DFT results

r2SCANh gives MoPt2-type VPt2 [Immm] (remark: in its own antiferromagnetic order) a magnetic moment of 0.00 μB/formula unit.
HSEsol predicts that MnGeF6 [P-1, #2] has a magnetic moment of 0.00 μB/formula unit.
r²SCAN predicts that Suzuki phase Li6MgBr8 has a magnetic moment of 0.00 μB/formula unit.
r2SCAN+U gives BaCo2RuO5 [Cm] (remark: the magnetic order is undecided) a magnetic moment of 1.33 μB/formula unit.
r²SCAN gives Ag3VS4 [Pmn2_1, #31] a magnetic moment of 0.00 μB/formula unit.
PBE gives NaVN2 [I-42d, #122] a magnetic moment of 0.00 μB/formula unit.
r²SCAN predicts that Gd2GeB2O8 [Pbcn] (remark: the magnetic order is undecided) has a magnetic moment of 0.00 μB/formula unit.
r2SCAN+rVV10 gives Cd4BeTe5 [I-4m2, #119] a magnetic moment of 0.00 μB/formula unit.
r2SCAN+rVV10 predicts that HfSbPS6 [P6_322, #182] has a magnetic moment of 0.00 μB/formula unit.
r²SCAN gives ReAu11Bi6Sb12Te6 [P3, #143] a magnetic moment of 0.00 μB/formula unit.
r²SCAN gives NbMoO2 [P2_1/c, #14] (remark: the magnetic order is undecided) a magnetic moment of 0.1 μB/formula unit.
r2SCAN+rVV10 predicts that LiSb3O4Cl2 [Amm2] has a magnetic moment of 0.00 μB/formula unit.